r2SCAN+D3 run on Cu2MnIn (space group Fm-3m) finished: cell volume = 230.2 Å³, number of formula units Z = 4
r2SCAN meta-GGA run on ZrNbN2 (space group P4/nmm) finished: cell volume (Z = 2) = 91.36 Å³
r2SCAN meta-GGA run on YZrPt2 (space group Pmn21) finished: cell volume (8 atoms) = 165.0 Å³
HSE06 hybrid DFT run on mercury indium sulfide thiospinel finished: cell volume = 1304 Å³, number of atoms in the cell = 56
HSE06 hybrid DFT run on Au2 Co1 Pd3 Sn8 (space group Pm, monoclinic) finished: cell volume = 295.0 Å³, number of atoms in the cell = 14
DFT (PBEsol) run on ordered AgBr0.75Cl0.25 (space group Amm2, orthorhombic) finished: cell volume (16 atoms) = 470.0 Å³
r2SCAN+rVV10 run on Pb1 Sn1 Te2 (space group R-3m, rhombohedral) finished: cell volume (hexagonal axes, Z = 3) = 395.6 Å³, volume per atom = 32.97 Å³
r2SCAN meta-GGA run on Ag1 Li2 Y1 (space group F-43m, cubic) finished: cell volume = 337.5 Å³, number of atoms in the cell = 16
r2SCAN meta-GGA run on tetragonal Mn2B (space group I4/mcm) finished: cell volume = 109.9 Å³, number of atoms in the cell = 12
WC run on B1 Ba1 N3 Sr2 (space group P4/mmm, tetragonal) finished: cell volume (Z = 1) = 130.7 Å³, volume per atom = 18.67 Å³
r2SCAN meta-GGA run on Cu2 K1 Sb2 (space group C2/m, monoclinic) finished: cell volume (Z = 2) = 229.2 Å³
r2SCAN meta-GGA run on SrAu7In2Si2 (space group C2/m) finished: cell volume (24 atoms) = 518.2 Å³
PET-OMAD-S (machine-learned potential) run on ordered W0.875Mo0.125 (space group C2/m, monoclinic) finished: cell volume (16 atoms) = 250.6 Å³, volume per atom = 15.66 Å³
DFT (PBEsol) run on B20 cobalt monosilicide (space group P2_13, cubic) finished: cell volume = 84.39 Å³, number of atoms in the cell = 8
r2SCAN meta-GGA run on Mg2 O3 Zn1 (space group P-3m1, trigonal) finished: cell volume = 56.64 Å³, number of atoms in the cell = 6, volume per atom = 9.440 Å³
PET-OMAD-S (machine-learned potential) run on WMoN2 (space group P-6m2) finished: cell volume = 40.02 Å³, number of formula units Z = 1
DFT (PBE) run on Mg1 Te2 Zn1 (space group P3m1, trigonal) finished: cell volume = 255.6 Å³, number of formula units Z = 2
HSE06 hybrid DFT run on As2 Mg1 Sb2 Sr4 Zn1 (space group Cm, monoclinic) finished: cell volume (20 atoms) = 612.7 Å³
r2SCAN meta-GGA run on In3 S1 Se2 (space group Immm, orthorhombic) finished: cell volume = 292.6 Å³, number of atoms in the cell = 12
rVV10 run on Mo3 S2 Se6 Sn1 (space group P3m1, trigonal) finished: cell volume (12 atoms) = 260.9 Å³, volume per atom = 21.74 Å³
PBE+D3 run on As1 Na6 P1 S8 (space group P-4, tetragonal) finished: cell volume (Z = 1) = 343.6 Å³
r2SCAN+SOC run on Cu1 Mg2 Sc1 (space group I4/mmm, tetragonal) finished: cell volume = 312.4 Å³, number of atoms in the cell = 16
PBE+D3(BJ) run on Mo1 Se4 W1 (space group P-6m2, hexagonal) finished: cell volume = 118.8 Å³, number of formula units Z = 1
DFT-LDA run on LiKMoO4 (space group I-4) finished: cell volume = 247.4 Å³, number of formula units Z = 2, volume per atom = 17.67 Å³